Calculated properties

HSE06 run on BaSr2Tc3O9 (space group P63/mmc) finished: theoretical minimum direct energy gap = 2.94 eV, D_calc = 6.42 g cm⁻³, energy relative to competing phases = 33 meV/atom
r2SCAN+U run on Co2SiO4 (space group Fd-3m), at 600 K finished: κL = 8.6 W/(m·K), isotopically pure lattice thermal conductivity = 8.7 W/(m·K), κph with boundary scattering for 100 nm grains = 6.2 W/(m·K), lattice thermal diffusivity = 2.2 mm²/s, volumetric specific heat at constant volume = 3.87 MJ/(m³ K), mode-heat-capacity-weighted average anharmonic linewidth as a percentage of frequency = 2.8
r2SCAN run on VO2F (space group P1) finished: electron DOS mass mde = 5.9 m0, effective density of states for electrons at T = 300 K = 3.6e+20 cm^-3, gap to the next-higher conduction band = 0.56 eV, mh = 4.2 m0, valence-band density-of-states effective mass = 6.3 m0, hole effective density of states (Nv) at 300 K = 3.9e+20 cm^-3
r2SCAN with HSE06's shift run on Ta0.58Nb0.42O2.5 glass (remark: a learned potential made the glass) finished: theoretical Tauc gap = 4.366 eV, index of refraction (n) for 633 nm light = 2.087
r2SCAN+rVV10 run on cubic LaPt2(111)/hexagonal BaNiO3(10-10) interface finished: d_min (film–substrate) = 2.20 angstrom, interfacial dipole energy = 0.58 eV
HSE06 run on Tl2ThTe3 (space group C2/m) finished: theoretical minimum direct energy gap = 2.19 eV, theoretical band gap in the presence of spin-orbit coupling = 1.60 eV, theoretical minimum vertical band gap in the presence of SOC = 2.04 eV
r2SCAN run on GaO (space group Pnnm) finished: magnetization M = 0.00 μ_B/atom
r2SCAN+rVV10 run on Cs2TlInSb2 (space group P-1), NM calculation finished: heat of formation = -0.50 eV per atom
r2SCAN run on Co4PdS8 (space group C2/m) finished: density of electronic states at εF = 0.24 per eV per atom
r2SCAN run on FeAl3 (space group P42/mnm) finished: lowest zone-center optical phonon frequency (negative if imaginary) = 109.3 cm^-1
r2SCAN run on Zr6ZnAs2 (space group P-62m) finished: electric field gradient Vzz at Zn = -3.53 ×10²¹ V/m², electric field gradient asymmetry η at the zinc nucleus = 0.00, abs(CQ) for Zn = 10.4 MHz, highest-frequency Zn NQR line = 3.13 MHz, electric field gradient Vzz at As = 1.91 ×10²¹ V/m², electric field gradient asymmetry η at the arsenic nucleus = 0.00
r2SCAN+rVV10 run on hexagonal YB2(10-10)/orthorhombic Sr2Sn(001) interface finished: d_min (film–substrate) = 2.31 angstrom, interfacial dipole energy = 2.19 eV
r2SCAN run on TiCu2Ge (space group P4/mmm) finished: atomic volume = 13.6 Å3/atom
r2SCAN + spin-orbit coupling run on C6H4BrCu2N5 (space group Cc), p-type conduction (remark: The undoped crystal's own electrons and holes change the coefficient by 10 μV/K or more up to 10¹⁸ per cm³ at 900 K, and the second set's often at heavier doping and lower temperature too. Those values hang on the gap, and on giving electrons and holes the same relaxation time. r2SCAN usually makes a gap too narrow) finished: highest power factor normalised by the relaxation time at 300 K = 5.2 ×10¹⁰ W/(m K² s), highest power factor normalised by the relaxation time at 600 K = 5.8 ×10¹⁰ W/(m K² s), highest power factor normalised by the relaxation time at 900 K = 6.8 ×10¹⁰ W/(m K² s)
r2SCAN + spin-orbit coupling run on HfFeIrSn (space group F-43m) finished: m_orb(Ir) for M ∥ c = 0.032 μ_B
r2SCAN run on La2SeF4 (space group P4_2/mnm) finished: electron DOS mass mde = 2.5 m0, effective density of states for electrons at T = 300 K = 1e+20 cm^-3, gap to the next-higher conduction band = 0.04 eV, mh = 1.9 m0, valence-band density-of-states effective mass = 2.7 m0, hole effective density of states (Nv) at 300 K = 1.1e+20 cm^-3